DFT results

- NaMg6GaO8 (#123): r²SCAN (on a learned potential's structures, which DFT didn't relax again where its forces were small, with any size correction from that potential's own relaxations) lowest energy barrier for long-range migration of interstitial Cu 0.306 eV